CuCd2AlTe4 in I-4, temperature: 300 by Boltzmann equation in r²SCAN+rVV10 -> direction-averaged lattice thermal conductivity κL at 300 K from dispersion-corrected r2SCAN 4.55 W/m·K, 300 K lattice thermal conductivity (LTC) in the lowest-κ direction from r2SCAN Boltzmann transport calculations 4.27 W/m·K, r2SCAN Boltzmann-transport lattice thermal conductivity anisotropy (highest/lowest direction) at 300 K 1.10, r2SCAN BTE mode-averaged phonon linewidth normalized by frequency at 300 K 1.60 %, fraction of the phonon thermal conductivity carried by interband tunneling at 300 K (r2SCAN BTE) 2.00 %